Calculated properties

compound & symmetry & functional & remark & result \\
\hline
Zn5In2S8 & I-4m2 & r2SCAN meta-GGA & signs depend on the cell's orientation & piezoelectric coefficient e15 0.13 C m⁻²; piezoelectric coefficient e31 0.14 C m⁻² \\
Ga₂Te₅ & Cc & r2SCAN+rVV10 and r2SCAN & signs depend on the cell's orientation & piezoelectric coefficient e11 0.06 C m⁻²; piezoelectric coefficient e12 -0.01 C m⁻²; piezoelectric coefficient e13 -0.03 C m⁻²; piezoelectric coefficient e15 -1.22 C m⁻²; piezoelectric coefficient e24 -0.07 C m⁻²; piezoelectric coefficient e26 0.00 C m⁻² \\
TlGe3TaO9 & P-6c2 & r2SCAN meta-GGA & signs depend on the cell's orientation & piezoelectric coefficient e22 -0.14 C m⁻² \\
MgHg₂Se₃ & Imm2 & r2SCAN+rVV10 and r2SCAN & signs depend on the cell's orientation & piezoelectric coefficient e15 -0.32 C m⁻²; piezoelectric coefficient e24 0.32 C m⁻²; piezoelectric coefficient e31 -0.38 C m⁻²; piezoelectric coefficient e32 0.30 C m⁻²; piezoelectric coefficient e33 0.07 C m⁻² \\
La₅Y₁₁O₂₄ & P1 & r2SCAN meta-GGA & signs depend on the cell's orientation & piezoelectric coefficient e11 -0.04 C m⁻²; piezoelectric coefficient e12 -0.03 C m⁻²; piezoelectric coefficient e13 -0.06 C m⁻²; piezoelectric coefficient e14 0.03 C m⁻²; piezoelectric coefficient e15 0.03 C m⁻²; piezoelectric coefficient e16 -0.02 C m⁻² \\
Janus SnSeS & P3m1 & r2SCAN+rVV10 and r2SCAN & signs depend on the cell's orientation & piezoelectric coefficient e15 -0.05 C m⁻²; piezoelectric coefficient e22 0.15 C m⁻²; piezoelectric coefficient e31 0.00 C m⁻²; piezoelectric coefficient e33 -0.07 C m⁻² \\
Sr3Cr2TiO9 & C2 & r2SCAN+U and PBEsol+U & signs depend on the cell's orientation & piezoelectric coefficient e14 0.06 C m⁻²; piezoelectric coefficient e16 0.05 C m⁻²; piezoelectric coefficient e21 0.15 C m⁻²; piezoelectric coefficient e22 -0.17 C m⁻²; piezoelectric coefficient e23 0.19 C m⁻²; piezoelectric coefficient e25 0.27 C m⁻² \\
Na(CH₄ON₂)Cl·H₂O & C2 & r2SCAN+rVV10 and r2SCAN & signs depend on the cell's orientation & piezoelectric coefficient e14 0.01 C m⁻²; piezoelectric coefficient e16 -0.01 C m⁻²; piezoelectric coefficient e21 -0.08 C m⁻²; piezoelectric coefficient e22 -0.05 C m⁻²; piezoelectric coefficient e23 0.00 C m⁻²; piezoelectric coefficient e25 0.07 C m⁻² \\
NbPtGa & F4̄3m & r2SCAN meta-GGA & signs depend on the cell's orientation & piezoelectric coefficient e14 0.18 C m⁻² \\
BaGa2As2O7 & R32 & r2SCAN meta-GGA & signs depend on the cell's orientation & piezoelectric coefficient e11 -0.22 C m⁻²; piezoelectric coefficient e14 -0.05 C m⁻² \\
CaCrTi(PO4)3 & R3c & r2SCAN+U and HSE06 & signs depend on the cell's orientation & piezoelectric coefficient e15 -0.10 C m⁻²; piezoelectric coefficient e22 0.01 C m⁻²; piezoelectric coefficient e31 -0.17 C m⁻²; piezoelectric coefficient e33 -0.07 C m⁻² \\
Al₂Si₂O₅(OH)₄ & P1 & r2SCAN+rVV10 and r2SCAN & signs depend on the cell's orientation & piezoelectric coefficient e21 -0.08 C m⁻²; piezoelectric coefficient e22 0.03 C m⁻²; piezoelectric coefficient e23 0.01 C m⁻²; piezoelectric coefficient e24 0.10 C m⁻²; piezoelectric coefficient e25 -0.04 C m⁻²; piezoelectric coefficient e26 0.11 C m⁻² \\
GeP₂Se₆ & R3 & r2SCAN+rVV10 and r2SCAN & signs depend on the cell's orientation & piezoelectric coefficient e11 0.03 C m⁻²; piezoelectric coefficient e14 -0.08 C m⁻²; piezoelectric coefficient e15 0.06 C m⁻²; piezoelectric coefficient e22 -0.18 C m⁻²; piezoelectric coefficient e31 -0.02 C m⁻²; piezoelectric coefficient e33 0.04 C m⁻² \\
BaS3O9 & P21 & r2SCAN meta-GGA & signs depend on the cell's orientation & piezoelectric coefficient e14 0.00 C m⁻²; piezoelectric coefficient e16 -0.03 C m⁻²; piezoelectric coefficient e21 0.11 C m⁻²; piezoelectric coefficient e22 0.05 C m⁻²; piezoelectric coefficient e23 0.08 C m⁻²; piezoelectric coefficient e25 -0.04 C m⁻² \\
BaAg2GeTeS3 & P1 & r2SCAN+rVV10 and r2SCAN & signs depend on the cell's orientation & piezoelectric coefficient e21 0.03 C m⁻²; piezoelectric coefficient e22 -0.39 C m⁻²; piezoelectric coefficient e23 0.14 C m⁻²; piezoelectric coefficient e24 0.12 C m⁻²; piezoelectric coefficient e25 -0.01 C m⁻²; piezoelectric coefficient e26 0.28 C m⁻² \\
MnFeV₄O₁₂ & C2 & r2SCAN+U and HSE06 & signs depend on the cell's orientation & piezoelectric coefficient e14 -0.03 C m⁻²; piezoelectric coefficient e16 0.05 C m⁻²; piezoelectric coefficient e21 -0.04 C m⁻²; piezoelectric coefficient e22 -0.09 C m⁻²; piezoelectric coefficient e23 -0.02 C m⁻²; piezoelectric coefficient e25 0.02 C m⁻² \\
ZnInGaTeS₃ & P1 & r2SCAN+rVV10 and r2SCAN & signs depend on the cell's orientation & piezoelectric coefficient e21 0.07 C m⁻²; piezoelectric coefficient e22 0.06 C m⁻²; piezoelectric coefficient e23 0.06 C m⁻²; piezoelectric coefficient e24 -0.10 C m⁻²; piezoelectric coefficient e25 -0.17 C m⁻²; piezoelectric coefficient e26 0.03 C m⁻² \\
SrBiO₂(NO₃) & Cm & r2SCAN meta-GGA & signs depend on the cell's orientation & piezoelectric coefficient e31 -0.01 C m⁻²; piezoelectric coefficient e32 0.11 C m⁻²; piezoelectric coefficient e33 0.19 C m⁻²; piezoelectric coefficient e35 0.02 C m⁻² \\
V5O12 & C2 & r2SCAN+U and HSE06 & signs depend on the cell's orientation & piezoelectric coefficient e34 -0.34 C m⁻²; piezoelectric coefficient e36 0.55 C m⁻² \\
KZnBe₃F₉ & P6̄c2 & r2SCAN meta-GGA & signs depend on the cell's orientation & piezoelectric coefficient e22 0.06 C m⁻² \\
MgAl₂Te₃Se & P1 & r2SCAN+rVV10 and r2SCAN & signs depend on the cell's orientation & piezoelectric coefficient e21 0.00 C m⁻²; piezoelectric coefficient e22 0.03 C m⁻²; piezoelectric coefficient e23 0.02 C m⁻²; piezoelectric coefficient e24 -0.02 C m⁻²; piezoelectric coefficient e25 -0.11 C m⁻²; piezoelectric coefficient e26 0.00 C m⁻² \\
Sr₂V₃O₉ & Cc & r2SCAN+U and HSE06 & signs depend on the cell's orientation & piezoelectric coefficient e11 -0.11 C m⁻²; piezoelectric coefficient e12 -0.08 C m⁻²; piezoelectric coefficient e13 -0.26 C m⁻²; piezoelectric coefficient e15 -0.24 C m⁻²; piezoelectric coefficient e24 -0.01 C m⁻²; piezoelectric coefficient e26 0.02 C m⁻² \\
Ge3(PO4)F3 & P1 & r2SCAN meta-GGA & signs depend on the cell's orientation & piezoelectric coefficient e31 0.32 C m⁻²; piezoelectric coefficient e32 -0.19 C m⁻²; piezoelectric coefficient e33 0.21 C m⁻²; piezoelectric coefficient e34 0.07 C m⁻²; piezoelectric coefficient e35 -0.07 C m⁻²; piezoelectric coefficient e36 0.20 C m⁻² \\
BaZn₃ScGaO₇ & P6₃mc & r2SCAN meta-GGA & signs depend on the cell's orientation & piezoelectric coefficient e15 -1.05 C m⁻²; piezoelectric coefficient e31 -0.73 C m⁻²; piezoelectric coefficient e33 0.72 C m⁻² \\
Ba₃Ca₃As₄P₂ & P6̄2m & r2SCAN+rVV10 and r2SCAN & signs depend on the cell's orientation & piezoelectric coefficient e11 -0.26 C m⁻² \\
Sr2As6O11 & P1 & r2SCAN meta-GGA & signs depend on the cell's orientation & piezoelectric coefficient e11 -0.20 C m⁻²; piezoelectric coefficient e12 -0.11 C m⁻²; piezoelectric coefficient e13 -0.21 C m⁻²; piezoelectric coefficient e14 -0.04 C m⁻²; piezoelectric coefficient e15 -0.01 C m⁻²; piezoelectric coefficient e16 0.12 C m⁻² \\
CuMg2Co3O8 & R3m & r2SCAN+U and HSE06 & signs depend on the cell's orientation & piezoelectric coefficient e15 -0.04 C m⁻²; piezoelectric coefficient e22 -0.08 C m⁻²; piezoelectric coefficient e31 0.04 C m⁻²; piezoelectric coefficient e33 0.49 C m⁻² \\
Bi₂TeSe₂ & R3m & r2SCAN+rVV10 and r2SCAN & signs depend on the cell's orientation & piezoelectric coefficient e15 -0.23 C m⁻²; piezoelectric coefficient e22 0.23 C m⁻²; piezoelectric coefficient e31 -0.17 C m⁻²; piezoelectric coefficient e33 -0.44 C m⁻² \\
AgAlGeSe₄ & I4̄ & r2SCAN+rVV10 and r2SCAN & signs depend on the cell's orientation & piezoelectric coefficient e14 -0.15 C m⁻²; piezoelectric coefficient e15 -0.08 C m⁻²; piezoelectric coefficient e31 0.06 C m⁻²; piezoelectric coefficient e36 -0.14 C m⁻² \\
CaLaAl₃O₇ & Cmm2 & r2SCAN meta-GGA & signs depend on the cell's orientation & piezoelectric coefficient e15 0.26 C m⁻²; piezoelectric coefficient e24 -0.58 C m⁻²; piezoelectric coefficient e31 0.01 C m⁻²; piezoelectric coefficient e32 0.04 C m⁻²; piezoelectric coefficient e33 0.04 C m⁻² \\
Ag₂BeGeSe₄ & I4̄ & r2SCAN meta-GGA & signs depend on the cell's orientation & piezoelectric coefficient e14 0.32 C m⁻²; piezoelectric coefficient e15 0.00 C m⁻²; piezoelectric coefficient e31 0.00 C m⁻²; piezoelectric coefficient e36 -0.03 C m⁻² \\
Lu₁₅YO₂₄ & C2 & r2SCAN meta-GGA & signs depend on the cell's orientation & piezoelectric coefficient e34 0.00 C m⁻²; piezoelectric coefficient e36 -0.01 C m⁻² \\